formula & symmetry & theory & ω_p [eV] & r.m.s. Fermi speed [×10⁵ m/s] & bulk resistivity × electron mean free path [×10⁻¹⁶ Ω m²] & minimum plasma energy ħω_p [eV] & largest principal plasma frequency [eV] & ρλ product along the best axis [×10⁻¹⁶ Ω m²] \\
\hline
Hf2Fe5GeB2 & P4/mbm, #127 & r²SCAN & 1.80 & 1.75 & 32.4 & 1.40 & 2.40 & 22.5 \\
BaPt2Ga2 & P4/nmm & r²SCAN & 4.51 & 5.89 & 14.9 & 2.62 & 5.20 & 11.2 \\
Pt2Au & I4/mmm, #139 & r²SCAN & 6.16 & 4.33 & 6.79 & 5.36 & 6.52 & 6.28 \\
Zr4SnC2P & P-6m2, #187 & r²SCAN & 3.07 & 4.87 & 26.7 & 1.57 & 3.60 & 20.3 \\
Ti3ZnIn2 & P4/mmm, #123 & r²SCAN & 3.70 & 4.62 & 17.7 & 1.66 & 4.38 & 12.6 \\
La4AgSe2S & P2/m, #10 & r²SCAN+rVV10 & 2.55 & 2.99 & 24.7 & 2.37 & 2.86 & 20.1 \\
ZrZnGe2 & P4/nmm, #129 & r²SCAN & 2.71 & 6.23 & 44.9 & 1.54 & 3.13 & 34.9 \\
La2MgAlSe5 & Cmc21, #36 & r²SCAN+rVV10 & 1.84 & 3.93 & 64.1 & 0.39 & 3.07 & 24.4 \\